Crystal & Space group & Functional & Conventional cell volume [Å³] & Number of formula units Z \\
\hline
cubic Ba3ScO & Pm-3m & LDA & 158.9 & 1 \\